First-principles data

face-centered tetragonal In was studied in TM, where its unit cell volume equals 49.92 Å³ and its number of atoms in the cell equals 2.

Within r²SCAN, orthorhombic Fe2Ga9La3 (Immm) is found to have a volume of the unit cell of 547.7 Å³, a number of formula units Z of 2 and a volume per atom of 19.56 Å³.

orthorhombic CdHg3MgSe5 (C222) was studied in PBEsol, where its cell volume V equals 1130 Å³ and its number of atoms in the cell equals 40.

Within PBE, Pb5S2I6 (C2/m) is found to have a cell volume V (Z = 2) of 1015 Å³.

L12 AuCu3 was studied in PBEsol, where its cell volume (Z = 1) equals 51.31 Å³.

cubic AlScZn4 (F-43m) was studied in HSE06, where its cell volume (Z = 4) equals 396.5 Å³.

hexagonal CoGeZn2 (P63/mmc) was studied in PBEsol, where its volume of the unit cell equals 108.2 Å³ and its number of formula units Z equals 2.

Within r²SCAN, monoclinic LiO8TbW2 (P2) is found to have a cell volume V (Z = 1) of 148.8 Å³ and a volume per atom of 12.40 Å³.

Within PBEsol, trigonal Ge5SiSn2 (P3m1) is found to have a unit cell volume of 202.0 Å³ and a number of atoms in the cell of 8.

tetragonal Ag2As2Ba (I4/mmm) was studied in PET-OMAD-S (machine-learned potential), where its conventional cell volume equals 226.6 Å³ and its number of formula units Z equals 2.

Ca2Pb3Sn2Sb (P-4m2) was studied in PBE, where its unit cell volume equals 233.6 Å³ and its number of atoms in the cell equals 8.

Within r²SCAN, orthorhombic AlB4Mn2 (Immm) is found to have a volume of the unit cell of 117.6 Å³, a number of formula units Z of 2 and a volume per atom of 8.400 Å³.

Within r²SCAN+rVV10, C12H12AgK5N2O22S4 (P-1) is found to have a unit cell volume (58 atoms) of 667.0 Å³.

AlSb (F-43m) was studied in PBEsol, where its unit cell volume (Z = 4) equals 233.2 Å³.

Ni2CuC2 (P-3m1) was studied in r²SCAN, where its unit cell volume (Z = 2) equals 95.80 Å³ and its volume per atom equals 9.580 Å³.

Within r²SCAN, monoclinic Ge2Sc5 (C2/c) is found to have a cell volume (28 atoms) of 609.6 Å³ and a volume per atom of 21.77 Å³.

hcp Y (P63/mmc) was studied in PBEsol, where its unit-cell volume equals 62.75 Å³ and its number of atoms in the cell equals 2.

tetragonal CaCu2GeTe4 (I-42m) was studied in HSE06, where its unit-cell volume (16 atoms) equals 489.2 Å³.

monoclinic SSe4Sn5 (C2/m) was studied in AM05, where its cell volume V equals 516.9 Å³ and its number of formula units Z equals 2.

Within HSEsol, CGaTa2 MAX phase is found to have a unit cell volume (Z = 2) of 111.0 Å³ and a volume per atom of 13.87 Å³.

Within HSE06, tetragonal Ta2Ti (I4/mmm) (remark: doubtful: it relaxed to a cell whose proportions differ from the given one's by over 8%) is found to have a cell volume V (Z = 2) of 107.4 Å³.

tetragonal Co2Ni3 (I4/mmm) was studied in r²SCAN, where its volume of the conventional unit cell (Z = 2) equals 105.9 Å³.

Within r²SCAN, monoclinic CoGe2Ni3Si2 (Pm) is found to have a cell volume of 99.69 Å³ and a number of atoms in the cell of 8.

Within PBE, Mn2Au (I4/mmm) (remark: not the ground state) is found to have a volume of the conventional unit cell of 92.05 Å³ and a number of atoms in the cell of 6.